Crystal, Symmetry, System, Functional, Remark, Result
MnPd6As, No. 123, -, r²SCAN, -, V/N 15.0 Å^3/atom
WNbS2Se2, P-6m2, -, PBEsol+DMFT, -, largest lasting magnetic moment of any d shell in the paramagnetic regime 0.232 μ_B; max. instantaneous d moment 1.707 μ_B; m*/m_band 1.139
Cs2Pb(TeO3)2, No. 166, -, r²SCAN, -, m_h* (ab plane) 1.9 m_0; c-axis hole effective mass 31 m_0
Sr6ZrO8, No. 225, -, r2SCAN+rVV10, -, volumetric mass density 4.79 g cm⁻³; formation energy with respect to competing phases 30 meV atom⁻¹; atomisation energy per atom 5.91 eV atom⁻¹
WRh8, No. 139, -, r²SCAN, -, partial DOS of W 5d states at E_F per eV and W atom 0.32; partial DOS of Rh 4d states at E_F per eV and Rh atom 0.97
Sr4FeMoO8, No. 12, -, r2SCAN+U, -, formation energy per atom -2.71 eV atom⁻¹
Rb2TbErTe4, No. 10, -, r2SCAN+rVV10 shifted to the HSE06 gap, -, "refractive index at 589 nm normal to the ab plane 2.58; n (E ∥ a, λ = 589 nm) 2.86; refractive index n_b at 589 nm 2.86"
Bi2Ti2O7, No. 12, Sn at the Bi position, HSE06, -, (+1/−1) charge transition level above the VBM 2.57 eV; (+1/−1) charge transition level below the CBM 1.29 eV
ZnGa2O4 (110) with a Cs (110) overlayer, -, -, r2SCAN+rVV10, -, minimum interfacial distance 2.62 Å; potential step due to the interface dipole -2.26 eV
VGe2, No. 180, -, r²SCAN, without LO-TO splitting, highest Γ-point phonon frequency 281 cm⁻¹
MnCo3Ga2(0001), No. 164, "Ga-terminated, with Co and Ga beneath", r²SCAN, -, work function φ 4.94 eV
C6H12ClNO2, No. 4, -, r2SCAN+rVV10, -, size of the Cl NMR quadrupolar coupling C_Q 4.71 MHz; maximum chlorine nuclear quadrupole resonance (NQR) frequency 2.51 MHz
BaKNiF6, No. 149, -, PBEsol, -, volumetric mass density 3.795 g cm⁻³; average distance from each atom to its closest neighbor 2.034 Å; lattice parameter along the a axis 5.853 Å; cell parameter along the c axis 5.149 Å; average K-site bond length (4 nearest neighbors) 2.514 Å
CuMgPdF6, No. 102, -, r²SCAN, has imaginary modes; without LO-TO splitting, highest Γ-point phonon frequency 525 cm⁻¹
Bi3AuO6, No. 36, -, r²SCAN, -, calculated energy gap 1.89 eV
ScS0.733P0.267, No. 225, random-alloy phase, r²SCAN, -, formation energy per atom -2.04 eV atom⁻¹
Hf3O3N2, Cmcm, interstitial Hf, r2SCAN with HSE06 band edges, further charges may be stable, no. of unpaired e⁻ (charge +4) 0.00; no. of unpaired e⁻ (charge +3) 1; no. of unpaired e⁻ (charge +2) 0.00; no. of unpaired e⁻ (charge +1) 1; no. of unpaired e⁻ (charge 0) 0.00
BeO (10-10) with a HfB12 (111) overlayer, -, -, r2SCAN+rVV10, this method failed a lab check: work of separation, W_sep 1.59 J m-2
Zr3N2, No. 71, -, r²SCAN, -, CIELAB lightness L* 80; colour parameter a* 0.00; CIE b* 4; chroma C* 4
Be2Ge2PSbAs2, P1, P1 order with 67% unlike pairs, MACE-MPA-0 (machine-learned potential), doubtful: a label or description may not fit the structure that was computed, total-energy difference E − E(ordered C2) 0.000 meV atom⁻¹
CaLuNO, No. 51, -, r²SCAN, -, hole effective mass (harmonic mean over directions) 0.520 m_0
SmEr3S6, P21/m, -, r2SCAN shifted to the HSE06 gap, -, 589 nm refractive index along an indicatrix axis inclined at 5° to a 2.64; refractive index n_b at 589 nm 2.67; refractive index at 589 nm for light polarized nearly perpendicular to the ab plane 2.68
Ba5P2O2, Ima2, -, r2SCAN+rVV10, without LO-TO splitting, highest Γ-point phonon frequency 382 cm⁻¹
Ca2HfO4(001), No. 61, -, r²SCAN, -, VBM depth below vacuum 4.83 eV